Q: What does r2SCAN meta-GGA give for Y3Sc2Al3O12 in Ia-3d?
A: The unit cell volume is 1875 Å³ and the number of formula units Z is 8.

Q: What does vdW-DF-cx give for thorium nitride iodide in P4/nmm?
A: The unit cell volume (Z = 2) is 152.3 Å³.

Q: What does r2SCAN+U+rVV10 give for Cs2MnCl4 in I4/mmm?
A: The unit cell volume (14 atoms) is 437.8 Å³.

Task: estimate the r2SCAN meta-GGA result for the Ag-Sn compound AgSn<sub>5</sub> in Cmmm.
Answer: unit cell volume (Z = 2) 307.4 Å³

Task: estimate the PET-OMat-S (machine-learned potential) result for Ir<sub>2</sub>CoNiSi<sub>2</sub> (iridium cobalt nickel silicide) in P3m1.
Answer: unit cell volume 148.7 Å³, number of formula units Z 2 and volume per atom 12.39 Å³

Task: estimate the r2SCAN meta-GGA result for CeThPu<sub>2</sub>P<sub>4</sub> (cerium thorium plutonium phosphide) in P2/m.
Answer: unit cell volume (8 atoms) 196.4 Å³

Task: estimate the MACE-MPA-0 (machine-learned potential) result for L11 NiCu.
Answer: unit cell volume (hexagonal axes) 68.20 Å³, number of formula units Z 3 and volume per atom 11.37 Å³

Task: estimate the HSE06 hybrid DFT result for In2GaAsP2 in I-4m2.
Answer: unit cell volume (12 atoms) 296.3 Å³

Q: What does DFT (PBE) give for PtCoTaAs<sub>3</sub> (platinum cobalt tantalum arsenide) in Pmc2<sub>1</sub>?
A: The unit cell volume is 191.3 Å³, the number of atoms in the cell is 12 and the volume per atom is 15.94 Å³.

Q: What does PET-OMat-S (machine-learned potential) give for MnFe3Co in I4mm?
A: The unit cell volume is 114.2 Å³ and the number of atoms in the cell is 10.

Q: What does PW91 give for NiAs-type niobium monosulfide?
A: The unit cell volume is 64.19 Å³ and the number of formula units Z is 2.

Task: estimate the r2SCAN meta-GGA result for MgSc5N6 in C2/m.
Answer: unit cell volume (Z = 2) 270.7 Å³

Task: estimate the DFT (PBEsol) result for NaTe (sodium telluride) in Pbam.
Answer: unit cell volume 221.4 Å³ and number of atoms in the cell 8

Task: estimate the HSE06 hybrid DFT result for CsRb<sub>3</sub>Na<sub>2</sub>P<sub>2</sub> (cesium rubidium sodium phosphide) in P3m1.
Answer: unit cell volume 286.7 Å³, number of formula units Z 1 and volume per atom 35.84 Å³

Task: estimate the HISS result for Au4Al in I4/m.
Answer: unit cell volume 168.3 Å³ and number of atoms in the cell 10

Task: estimate the GFN1-xTB (tight binding) result for Ga<sub>3</sub>Al<sub>2</sub>As<sub>5</sub> (gallium aluminum arsenide) in R3m.
Answer: unit cell volume (hexagonal axes, 30 atoms) 691.9 Å³